DFT results

| formula | space group | system | functional | remark | result |
|---|---|---|---|---|---|
| RhCd2 | P4/mmm, no. 123 | - | phonons alone in PBEsol, at 300 K | - | 300 K mean free path of conduction electrons 27.9 nm |
| NaEuPS4 | Ama2 | - | DFT-r2SCAN | the magnetic order is undecided | net magnetic moment μ 1.0 μ_B/atom |
| FeNiBP | Pm, no. 6 | at 8 GPa | DFT-PBE | - | density of states within about 0.2 eV of the Fermi energy 0.529 states/eV per atom |
| AuTe2Cl | Cmcm | - | rev-vdW-DF2 | - | net magnetic moment μ 0.0 μ_B/atom |
| lithium arsenide | P6_3/mmc, no. 194 | - | PET-OMAD-S (machine-learned potential) | - | isotropic shear modulus μ (Hill approximation) 30.01 GPa; VRH Young's modulus 69.78 GPa; C11 88.11 GPa; C12 17.24 GPa; C13 1.29 GPa; C33 94.59 GPa |
| CoMnO4H | P2_12_12, no. 18 | - | DFT-r2SCAN | - | crystallographic density D_x 5.48 g/cm^3; energy above the convex hull of competing phases 38 meV per atom; E_coh 4.63 eV per atom |
| Re2O4Cl5 | P1, no. 1 | - | r²SCAN+rVV10 | the magnetic order is undecided | maximum on-site magnetic moment 0.29 μB; magnetization 0.05 T; ferromagnetic stabilization energy relative to the lowest competing magnetic order 0.0 meV per magnetic atom |
| Li3AlP2 | P-4m2, no. 115 | - | r²SCAN+rVV10 | - | net magnetic moment μ 0.0 μ_B/atom |